Computed values

Formula	Symmetry	Functional	Remark	Result
SrW2O6	C2/m	r2SCAN+U	the magnetic order is undecided	total spin moment 2.00 μB per formula unit
BaMn2SbAs	I4mm	hybrid DFT (HSE06)	not the ground state; doubtful: it relaxed to a cell whose proportions differ from the given one's by over 8%	magnetic moment 9.90 μB/formula unit
Mn3Sb	P63/mmc	DFT (r2SCAN)	-	magnetic moment 0.00 μB/formula unit
YAl3S6	I41/acd	r2SCAN+rVV10	-	net magnetic moment 0.00 μB/formula unit
NASICON-type PbTi4(PO4)6	-	r2SCAN+rVV10	-	magnetic moment per formula unit 0.00 μB
Sc2CoIn	P4/mmm	DFT (r2SCAN)	the magnetic order is undecided	magnetic moment 1.01 μB/formula unit
Rb2Pd3S4	Fmmm	HSEsol	-	net magnetic moment 0.00 μB/formula unit
BaZnCl4	I41/a	r2SCAN+rVV10	-	total magnetic moment per formula unit 0.00 μB
Sc2SnSe6	P-31m	r2SCAN+rVV10	-	net magnetic moment 0.00 μB/formula unit
K2MnH6	Fm-3m	vdW-DF-cx+SOC	other calculations of this phase find no net moment	net magnetic moment 3.00 μB per formula unit
TlAsO3	P21	DFT (r2SCAN)	-	net magnetic moment 0.00 μB/formula unit
Cr3N2H	R-3m	DFT (PBE)	-	magnetic moment 0.00 μB per formula unit